- Na5O6Re (C2/m): DFT-HSE06 computed E_gap 3.74 eV
- C4Hf2NbTa (P2/m): DFT-r2SCAN shear modulus 214 GPa, modulus of elasticity 514 GPa, Poisson's ratio ν 0.20, density 12 g cm⁻³, bulk modulus (K) 287 GPa, universal anisotropy factor AU 0.08
- Hf2NbSi2 (P4/mbm): DFT-r2SCAN shear modulus 118 GPa, modulus of elasticity 286 GPa, Poisson's ratio ν 0.22, density 9.75 g cm⁻³, bulk modulus (K) 167 GPa, universal anisotropy factor AU 0.17
- CaInAlSe4 (I-4), +1% biaxial strain in the (100) plane: DFT-PBEsol (remark: doubtful) direction-averaged hole mass mh (harmonic mean) 1.126 m_0
- SrCoAuP (P4/nmm): DFT-r2SCAN d ln μ/d ln V of the magnetic moment μ 1.00, bulk modulus (K) 79.3 GPa
- Al4CoGdSi2 (P4/mmm): DFT-r2SCAN occupation n_5d per Gd atom 2.2, normalized first moment of the occupied Gd 5d projected density of states about EF -3.40 eV, occupation n_4f per Gd atom 7.1, normalized first moment of the occupied Gd 4f projected density of states about EF -5.77 eV, occupation n_3d per Co atom 8.1, normalized first moment of the occupied Co 3d projected density of states about EF -1.99 eV
- CaInLaZn (F-43m): r2SCAN+SOC formation enthalpy -0.49 eV per atom
- Fe6O5F7 (C2): r2SCAN+U onset of opposite-spin states below the top of the valence band 0.84 eV, spin splitting between the conduction band edges 0.07 eV
- Rb2Ac2NpS6 (C2/m): r2SCAN+rVV10 electron effective mass along [010] 5.0 m_0, electron effective mass me* at 2° from a 7.8 m_0
- NaO12SbV4 (P-1), under biaxial strain of +3% in the (001) plane: DFT-HSE06 computed Eg (direct) 2.592 eV
- AsCa3P (P21/c): r2SCAN+SOC (remark: The undoped crystal's own electrons and holes change the coefficient by 10 μV/K or more up to 10¹⁸ per cm³ at 900 K, and the second set's often at heavier doping and lower temperature too. Those values hang on the gap, and on giving electrons and holes the same relaxation time. r2SCAN usually makes a gap too narrow. HSE06 gives these bands a gap of 1.48 eV) intrinsic conductivity per unit relaxation time (σ/τ) along the best-conducting principal axis at T = 600 K 4e-05 ×10¹⁸ per Ω m s, intrinsic conductivity per unit relaxation time (σ/τ) along the best-conducting principal axis at T = 900 K 0.0044 ×10¹⁸ per Ω m s, undoped electrical conductivity over relaxation time along the second principal axis at 600 K 2.2e-05 ×10¹⁸ per Ω m s, undoped electrical conductivity over relaxation time along the second principal axis at 900 K 0.0034 ×10¹⁸ per Ω m s, electrical conductivity divided by relaxation time (undoped, third-best conducting axis, 600 K) 2e-05 ×10¹⁸ per Ω m s, electrical conductivity divided by relaxation time (undoped, third-best conducting axis, 900 K) 0.0020 ×10¹⁸ per Ω m s
- K2MoO2S2 (C2/c): r2SCAN+rVV10 S-site Vzz 3.36 ×10²¹ V/m², quadrupole asymmetry parameter for sulfur 0.63, magnitude of the S quadrupole coupling constant 5.64 MHz, highest pure quadrupole resonance frequency of sulfur 3.00 MHz
- Cd2HgSTe2 (I-4m2): Stillinger-Weber (force field) Hill-averaged shear modulus GH 21.39 GPa, modulus of elasticity (Hill average) 55.70 GPa, elastic constant C11 73.73 GPa, elastic constant C12 27.82 GPa, elastic constant C13 36.73 GPa, elastic constant C33 72.13 GPa
- Ce3Cs3PaSe8 (R-3m): r2SCAN+rVV10 Ce local moment 1.01 μ_B, Pa local moment -0.97 μ_B
- Ti3Ni (Pm-3n): DFT-r2SCAN colour parameter L* 84, colour parameter a* -4, color parameter b* 14, CIE 1976 a,b chroma 14
- Nb2PdTe4 (C2/m): DFT-PBEsol mean atomic volume 22.9 Å³/atom
- IrPdZn5 (P4/mmm): DFT-r2SCAN occupation n_5d per Ir atom 8.7, normalized first moment of the occupied Ir 5d projected density of states about EF -2.70 eV, occupation n_4d per Pd atom 9.7, normalized first moment of the occupied Pd 4d projected density of states about EF -3.18 eV, occupation n_3d per Zn atom 10, normalized first moment of the occupied Zn 3d projected density of states about EF -7.49 eV
- Ir2LaSbSn (P4/nmm): DFT-r2SCAN mean atomic volume 21.7 Å³/atom
- (100)-oriented Cu2S2SiTe2Zn surface (C2), terminated by a half layer of Cu, with Te beneath, from the bulk band edges: DFT-r2SCAN surface EA 3.49 eV
- Li3ErAs2 (P-3m1): DFT-r2SCAN (remark: 4f levels left out) convex hull distance ΔE_hull 0.0 meV atom⁻¹, density 5.47 g cm⁻³
- Cd4Pt2Sr (P42/mnm): DFT-r2SCAN Sr-site Vzz -2.48 ×10²¹ V/m², quadrupole asymmetry parameter for strontium 0.84, magnitude of the Sr quadrupole coupling constant 18.3 MHz, highest pure quadrupole resonance frequency of strontium 2.86 MHz, Cd-site Vzz 11.8 ×10²¹ V/m², quadrupole asymmetry parameter for cadmium 0.45
- InNp2Pd2 (P4/mbm): DFT-r2SCAN formation enthalpy -0.68 eV per atom
- ordered Ba0.5Sr1.5Si (Pmc21): HSE06+SOC Seebeck coefficient S of the undoped material at room temperature -159 μV/K, Seebeck coefficient S of the undoped material at 600 K -175 μV/K, Seebeck coefficient S of the undoped material at 900 K -203 μV/K
- GeO4Sr2 (Pna21): DFT-r2SCAN Raman shift Δν̃ of the most intense peak 769 cm-1, percentage share of the strongest Raman line in the spectrum's area 18, absolute Raman scattering efficiency of the strongest line 46 ×10⁻⁹ per cm per sr, total Raman scattering efficiency S 250 ×10⁻⁹ per cm per sr, average electronic dielectric constant 3.23